Co5Ir (space group Pmmn) by DFT (r2SCAN) → μ_0M 1.74 T, Fermi-level spin polarization -66 %
F3NZn3 (space group Pm-3m) by DFT (r2SCAN) → directionally averaged lattice thermal conductivity κ_L at 300 K 6.230 W m⁻¹ K⁻¹, mean κ_lat of the monoisotopic crystal at T = 300 K 6.285 W m⁻¹ K⁻¹
LaYBiTe (space group R3m) by DFT-PBEsol (remark: without LO-TO splitting) → highest phonon wavenumber at q = 0 (without LO–TO splitting) 156 cm-1
BiO7Y3 (space group Cmcm) by DFT (r2SCAN) → electron effective mass along [100] 0.69 m_0, electron effective mass along b 0.71 m_0, electron effective mass along c 0.80 m_0
FeC4O4·2H2O (space group R-3) by r2SCAN+U+rVV10 → root-mean-square displacement of Fe along one axis at 0 K 0.046 Å, root-mean-square displacement of H along one axis at 0 K 0.138 Å, root-mean-square displacement of C along one axis at 0 K 0.062 Å, root-mean-square displacement of O along one axis at 0 K 0.073 Å
RuMo2Se4 (space group P1) by hybrid DFT (HSE06) → calculated electronic band gap 0.84 eV; vs observed: RuMo2Se4 (Chevrel phase, R-3): band gap = 1.3 eV
tialite (Al2O5Ti) by DFT (r2SCAN) → modulus of rigidity 105 GPa, tensile modulus 268 GPa; vs observed: Young's modulus = 18 GPa (300 to 1260 K, mean over range, likely microcracked ceramic)
GeSi4Sn (space group Cm) by DFT-PBEsol (remark: doubtful: it relaxed to a cell whose proportions differ from the given one's by over 8%) → calculated electronic band gap 0.24 eV
Ba6Cl3PSe2 (space group C2/m) by r2SCAN+rVV10 → barium 5d density of states at the Fermi energy per eV per barium atom 0.62, phosphorus 3p density of states at the Fermi energy per eV per phosphorus atom 0.043, selenium 4p density of states at the Fermi energy per eV per selenium atom 0.029, chlorine 3p density of states at the Fermi energy per eV per chlorine atom 0.024
In2Pd5Y (space group I4/mmm) by DFT (r2SCAN) → ΔH_f -0.72 eV per atom
Th2Tl (space group I4/mcm) by DFT (r2SCAN) → cell volume per atom 31.2 Å^3/atom
HfO2 (space group Pca21), vacancy of O next to a vacancy of O by hybrid DFT (HSE06) → total magnetic moment in charge state +4 0 μ_B, total magnetic moment in charge state +2 0 μ_B, total magnetic moment in charge state +1 1 μ_B, total magnetic moment in charge state 0 0 μ_B, total magnetic moment in charge state -2 0 μ_B, total magnetic moment in charge state -4 0 μ_B